Computed values

Within optB88-vdW, orthorhombic barium zinc oxysulfide (Cmcm, orthorhombic) is found to have a conventional cell volume (Z = 4) of 319.3 Å³.